- forsterite (Mg2SiO4) (space group Pnma), Si_Mg, site 4c at 0.22 0.25 0.49, in the growth that favours it most: r2SCAN with HSE06 band edges (remark: further charges may be stable) defect formation energy ΔHD,q (q = +2, EF = EV) -5.26 eV, defect formation energy ΔHD,q (q = 0, EF = EV) 4.62 eV
- TlBiTe2 (space group R-3m), Pb_Tl, in the growth that favours it most: r2SCAN+rVV10 with HSE06 band edges (remark: further charges may be stable) defect formation energy ΔHD,q (q = +1, EF = EV) -0.20 eV, defect formation energy ΔHD,q (q = 0, EF = EV) 0.46 eV
- LaBiO4 (space group C2/c), Sn_Bi, in equilibrium with the phases into which the crystal would decompose: r2SCAN with HSE06 band edges (remark: further charges may be stable) defect formation energy ΔHD,q (q = +3, EF = EV) -1.37 eV, defect formation energy ΔHD,q (q = +1, EF = EV) 0.67 eV, defect formation energy ΔHD,q (q = 0, EF = EV) 1.63 eV, defect formation energy ΔHD,q (q = -1, EF = EV) 2.79 eV
- Ca2Ti3O8 (space group C2/m), Co_Ti, site 2a at 0 0 0, in the growth that favours it most: r2SCAN with HSE06 band edges (remark: further charges may be stable) defect formation energy ΔHD,q (q = 0, EF = EV) 0.96 eV, defect formation energy ΔHD,q (q = -1, EF = EV) 3.08 eV, defect formation energy ΔHD,q (q = -2, EF = EV) 6.50 eV
- Ba3Si2As4 (space group C2/c), N_As, site 8f at 0.25 0.2 0.29, in the growth that favours it most: r2SCAN+rVV10 with HSE06 band edges defect formation energy ΔHD,q (q = +1, EF = EV) 1.77 eV, defect formation energy ΔHD,q (q = 0, EF = EV) 1.90 eV
- alpha-Al2O3, Li_i, in the growth that favours it most: r2SCAN with HSE06 band edges defect formation energy ΔHD,q (q = +1, EF = EV) -2.80 eV, defect formation energy ΔHD,q (q = 0, EF = EV) 5.24 eV
- MgZn2S3 (space group Imm2), Li_Zn, in the growth that favours it most: r2SCAN with HSE06 band edges defect formation energy ΔHD,q (q = +1, EF = EV) 1.18 eV, defect formation energy ΔHD,q (q = 0, EF = EV) 1.27 eV, defect formation energy ΔHD,q (q = -1, EF = EV) 1.85 eV
- Ge2TeSe (space group Pm), As_Ge, site 1b at 0.46 0.5 0.47, in the growth that favours it most: r2SCAN+rVV10 with HSE06 band edges (remark: further charges may be stable) defect formation energy ΔHD,q (q = +1, EF = EV) 0.64 eV, defect formation energy ΔHD,q (q = -1, EF = EV) 0.98 eV